DFT results

We ran PET-OMat-S (machine-learned potential) on MgAl2 (Cmmm) and found that its unit cell volume is 219.7 Å³ and its number of atoms in the cell is 12. When monoclinic Au4In3Sn3 (Cm) is calculated with r2SCAN, the volume of the unit cell (Z = 2) is 472.6 Å³. When tetragonal AgIn2SbTe2 (I-4m2) is calculated with r2SCAN+rVV10, the cell volume V is 406.6 Å³, the number of atoms in the cell is 12 and the volume per atom is 33.88 Å³. We ran r2SCAN on Li2NiVO4 (Cm) and found that its cell volume V (Z = 2) is 136.0 Å³. We ran r2SCAN on monoclinic Ca2RhGa (P21/m) and found that its cell volume is 196.2 Å³ and its number of atoms in the cell is 8. When CuIn (Pm-3m) is calculated with MACE-MPA-0 (machine-learned potential), the unit-cell volume is 35.56 Å³ and the number of atoms in the cell is 2. We ran HISS+SOC on monoclinic CaLaZn (Cm) and found that its conventional cell volume (Z = 2) is 191.1 Å³. When tetragonal K2Li2SeTe (P4mm) is calculated with PBEsol, the conventional cell volume is 158.7 Å³ and the number of atoms in the cell is 6. We ran PBE+U on α-MnAs (P63/mmc) and found that its volume of the conventional unit cell (4 atoms) is 78.80 Å³. We ran r2SCAN+rVV10 on GeTeSe (P-1) and found that its unit cell volume (24 atoms) is 756.2 Å³. When tetragonal Pt2Cu5Ag (I4/mmm) is calculated with PBEsol, the conventional cell volume (16 atoms) is 207.9 Å³ and the volume per atom is 13.00 Å³. When CdHgSe2 (P3m1) is calculated with Stillinger-Weber (force field), the unit cell volume is 223.3 Å³ and the number of formula units Z is 2. When hexagonal Sc3Ru3GeP2 (P-62m) is calculated with r2SCAN, the unit cell volume is 138.3 Å³, the number of formula units Z is 1 and the volume per atom is 15.37 Å³. When orthorhombic LiMnF3 (Pnma) is calculated with r2SCAN+U, the unit cell volume (20 atoms) is 201.4 Å³ and the volume per atom is 10.07 Å³. We ran r2SCAN+rVV10 on cubic Hf3GeO8 (P-43m) and found that its cell volume V (Z = 1) is 126.8 Å³. When orthorhombic Ni7Al2O10 (Pmma) is calculated with r2SCAN+U, the cell volume (Z = 2) is 351.1 Å³ and the volume per atom is 9.240 Å³. When trigonal CsYP2Se6 (P312) is calculated with r2SCAN+rVV10, the volume of the unit cell (Z = 1) is 348.6 Å³ and the volume per atom is 34.86 Å³. We ran r2SCAN+rVV10 on rhombohedral Sr3ErRhO6 (R-3c) and found that its unit-cell volume (hexagonal axes, 66 atoms) is 918.1 Å³. We ran LDA on tetragonal Nb2MoRu (P4/mmm) and found that its unit cell volume is 61.98 Å³ and its number of atoms in the cell is 4. When tetragonal Cu2FeInS4 (I-42m) is calculated with r2SCAN, the unit-cell volume (16 atoms) is 314.6 Å³ and the volume per atom is 19.66 Å³. We ran WC on AlB2-type tantalum diboride and found that its conventional cell volume (Z = 1) is 27.24 Å³. We ran r2SCAN on cubic Li10B14O25Br2 (F23) and found that its volume of the unit cell is 1795 Å³ and its number of atoms in the cell is 204. We ran r2SCAN on monoclinic Cs4SiCN4 (C2/m) and found that its unit cell volume (Z = 2) is 532.6 Å³ and its volume per atom is 26.63 Å³. When TiPdNi2Si4 (Pm) is calculated with LDA, the cell volume is 105.1 Å³, the number of atoms in the cell is 8 and the volume per atom is 13.13 Å³. When Sr2HfZrO6 (Amm2) is calculated with MACE-MPA-0+D3(BJ) (machine-learned potential), the unit cell volume is 286.1 Å³ and the number of formula units Z is 2. We ran rev-vdW-DF2 on MnNiTe2 (R3m) and found that its volume of the conventional unit cell (hexagonal axes, 12 atoms) is 277.3 Å³ and its volume per atom is 23.11 Å³. When ZrHf2S (Cmcm) is calculated with r2SCAN, the unit cell volume (16 atoms) is 304.1 Å³. We ran PET-OMat-S+D3(BJ) (machine-learned potential) on monoclinic Hf3Si3As8 (C2) and found that its cell volume is 606.9 Å³, its number of atoms in the cell is 28 and its volume per atom is 21.68 Å³. When RhUS3 (Pnma) is calculated with r2SCAN, the volume of the conventional unit cell (Z = 4) is 373.4 Å³. We ran PET-OMat-S (machine-learned potential) on monoclinic W2CoRuCu3Ni (C2/m) and found that its volume of the unit cell is 206.6 Å³ and its number of formula units Z is 2. We ran r2SCAN on hexagonal HgCu5 (P-62m) and found that its unit cell volume is 78.14 Å³ and its number of atoms in the cell is 6. When rhombohedral Y8As3TeSe4 (R-3m) is calculated with r2SCAN+rVV10, the volume of the conventional unit cell (hexagonal axes) is 1184 Å³ and the number of formula units Z is 3.